Calculated properties

SnS2 on ZnPS3 / r2SCAN+rVV10 with HSE06 band edges / conduction band offset (SnS2 relative to ZnPS3): -1.60 eV
SnS on In2Se3-down / r2SCAN+rVV10 with HSE06 band edges / conduction band offset (SnS relative to In2Se3-down): 1.005 eV
Mo0.5W0.5S2 on PtS2 / r2SCAN+rVV10 with HSE06 band edges / conduction band offset (Mo0.5W0.5S2 relative to PtS2): 0.263 eV
GeI2/HfNBr vdW heterojunction / r2SCAN+rVV10 with HSE06 band edges / conduction band offset (GeI2 relative to HfNBr): 0.441 eV
ZrS3/In2Se3-tet vdW heterojunction / r2SCAN+rVV10 with HSE06 band edges / conduction band offset (ZrS3 relative to In2Se3-tet): -0.603 eV
In2Se3-tet/GaGeTe vdW heterojunction / r2SCAN+rVV10 with HSE06 band edges / conduction band offset (In2Se3-tet relative to GaGeTe): -0.183 eV
AlOCl/WTeSe vdW heterojunction / r2SCAN+rVV10 with HSE06 band edges / conduction band offset (AlOCl relative to WTeSe): 2.50 eV
CdBr2/InSe vdW heterojunction / r2SCAN+rVV10 with HSE06 band edges / conduction band offset (CdBr2 relative to InSe): 0.547 eV
GeSe on SnS2 / r2SCAN+rVV10 with HSE06 band edges (remark: unreliable, as it has next to no gap) / conduction band offset (GeSe relative to SnS2): 1.30 eV
Mo0.25W0.75Te2/In2Se3-oct vdW heterojunction / r2SCAN+rVV10 with HSE06 band edges (remark: unreliable, as it has next to no gap) / conduction band offset (Mo0.25W0.75Te2 relative to In2Se3-oct): 1.492 eV
SnSe2/CdPSe3 vdW heterojunction / r2SCAN+rVV10 with HSE06 band edges / conduction band offset (SnSe2 relative to CdPSe3): -1.179 eV
BiI3/WSe2 vdW heterojunction / r2SCAN+rVV10 with HSE06 band edges / conduction band offset (BiI3 relative to WSe2): -1.12 eV
Mo0.25W0.75S2/PtSeS vdW heterojunction / r2SCAN+rVV10 with HSE06 band edges / conduction band offset (Mo0.25W0.75S2 relative to PtSeS): 0.685 eV
GaS/SnS vdW heterojunction / r2SCAN+rVV10 with HSE06 band edges / conduction band offset (GaS relative to SnS): -0.565 eV
ZrSe2/PtSe2 vdW heterojunction / r2SCAN+rVV10 with HSE06 band edges / conduction band offset (ZrSe2 relative to PtSe2): -0.755 eV
PbFI/MoTeS vdW heterojunction / r2SCAN+rVV10 with HSE06 band edges / conduction band offset (PbFI relative to MoTeS): 0.568 eV